According to r2SCAN+U, MnO (Pm-3n) has a total magnetization of 0.00 μB per formula unit.